Simulation summary

Q: What does r2SCAN+rVV10 give for monoclinic Sr8IrAg2 (space group C2/m)?
A: The ΔE_hull is 72 meV/atom, the cohesive energy is 2.79 eV per atom, the DOS at EF is 0.57 per eV per atom, the Sommerfeld parameter γ from the bare DOS at EF is 14.6 mJ/(mol K²), the density is 3.87 g/cm^3 and the formation energy with SOC is -0.092 eV per atom.

Task: estimate the r2SCAN meta-GGA result for cubic YMg2Zn (space group F-43m).
Answer: ΔE_hull 53 meV/atom, cohesive energy 2.44 eV per atom, DOS at EF 0.39 per eV per atom, Sommerfeld parameter γ from the bare DOS at EF 3.72 mJ/(mol K²) and density 3.89 g/cm^3

Q: What does r2SCAN meta-GGA give for rhombohedral caesium hexafluoroantimonate (CsSbF6) (space group R-3)?
A: The isochoric molar heat capacity at 50 K is 64.0 J/(mol K), the isochoric molar heat capacity at 100 K is 101.6 J/(mol K), the isochoric molar heat capacity at 200 K is 144.0 J/(mol K), the isochoric molar heat capacity at 298 K is 166.4 J/(mol K), the isochoric molar heat capacity at 600 K is 188.8 J/(mol K) and the isochoric molar heat capacity at 1000 K is 195.2 J/(mol K).

Task: estimate the PET-OMAD-S (machine-learned potential) result for orthorhombic ordered Hf0.25Ti0.75N (space group Pmmm).
Answer: minimum optical phonon frequency ω_min at the Γ point (imaginary modes negative) 152.2 cm-1, coefficient of linear expansion at 300 K averaged over the three principal axes 7.538 ppm/K, Grüneisen parameter at 300 K 1.768, Cp(300 K) 38.04 J/(mol K) and entropy (298.15 K) 34.68 J/(mol K)

Task: estimate the r2SCAN meta-GGA result for Ni3Ga with 2 of 5 Ga atoms replaced by Sb.
Answer: reaction volume change ΔV/V0 (elements → compound) -16.32 %, enthalpy of formation from the elements -0.2127 eV/atom and energy above the convex hull of competing phases 0.0052 eV/atom

Task: estimate the PBEsol+DMFT result for monoclinic Co3Au3Sn2 (space group Pm).
Answer: γ 41.048 mJ/(mol K²)

Q: What does r2SCAN+rVV10 give for orthorhombic silicon monophosphide (SiP)?
A: The 50 K vibrational entropy is 2.4 J/(mol K), the 100 K vibrational entropy is 9.4 J/(mol K), the 200 K vibrational entropy is 26.0 J/(mol K), the 298 K vibrational entropy is 40.4 J/(mol K), the 600 K vibrational entropy is 71.2 J/(mol K) and the 1000 K vibrational entropy is 95.8 J/(mol K).
In experiments on it, the standard entropy is 32.6 J/(mol K) (298 K).

Task: estimate the r2SCAN meta-GGA result for cubic YMgHg2 (space group Fm-3m).
Answer: ΔE_hull 0.0 meV/atom, cohesive energy 2.21 eV per atom, DOS at EF 0.29 per eV per atom, Sommerfeld parameter γ from the bare DOS at EF 2.76 mJ/(mol K²), density 9.43 g/cm^3 and formation energy with SOC -0.582 eV per atom

Q: What does PBEsol+DMFT give for the (11-20) surface plane of rhombohedral VTa2NbC4 (space group R3m) (4.6 Å film)?
A: The γ is 13.408 mJ/(mol K²).

Q: What does r2SCAN meta-GGA give for monoclinic YGeF7 (space group P21/c)?
A: The 50 K vibrational entropy is 12.6 J/(mol K), the 100 K vibrational entropy is 49.5 J/(mol K), the 200 K vibrational entropy is 130.5 J/(mol K), the 298 K vibrational entropy is 197.1 J/(mol K), the 600 K vibrational entropy is 335.7 J/(mol K) and the 1000 K vibrational entropy is 446.4 J/(mol K).

Task: estimate the r2SCAN meta-GGA result for monoclinic MnPd3In (space group C2/c).
Answer: ΔE_hull 45 meV/atom, cohesive energy 4.10 eV per atom, DOS at EF 0.34 per eV per atom, Sommerfeld parameter γ from the bare DOS at EF 4.00 mJ/(mol K²) and density 10.21 g/cm^3

Task: estimate the r2SCAN meta-GGA result for tetragonal LaNiRhGaP (space group P4/nmm).
Answer: ΔE_hull 74 meV/atom, cohesive energy 5.03 eV per atom, DOS at EF 0.78 per eV per atom, Sommerfeld parameter γ from the bare DOS at EF 9.15 mJ/(mol K²) and density 7.83 g/cm^3

Q: What does PBEsol+DMFT give for trigonal CoAu3Ta4 (space group P-3m1)?
A: The γ is 13.760 mJ/(mol K²).

Task: estimate the r2SCAN+rVV10 result for monoclinic Y4SiSbTe2 (space group P2/m).
Answer: ΔE_hull 11 meV/atom, cohesive energy 5.19 eV per atom, DOS at EF 0.26 per eV per atom, Sommerfeld parameter γ from the bare DOS at EF 4.88 mJ/(mol K²), density 5.57 g/cm^3 and formation energy with SOC -1.435 eV per atom

Task: estimate the PET-OMAD-S (machine-learned potential) result for trigonal SrCa2S3 (space group P-3m1).
Answer: minimum optical phonon frequency ω_min at the Γ point (imaginary modes negative) 104.4 cm-1, coefficient of linear expansion at 300 K averaged over the three principal axes 13.97 ppm/K, linear thermal expansivity normal to the c-axis at 300 K 13.16 ppm/K, CTE ∥ c at 300 K 15.59 ppm/K, Grüneisen parameter at 300 K 1.456 and Cp(300 K) 142.32 J/(mol K)

Task: estimate the r2SCAN meta-GGA result for tetragonal ordered LaFeGe0.5Si0.5 (space group P4mm).
Answer: ΔE_hull 143 meV/atom, cohesive energy 4.77 eV per atom, DOS at EF 0.69 per eV per atom, Sommerfeld parameter γ from the bare DOS at EF 4.86 mJ/(mol K²) and density 6.43 g/cm^3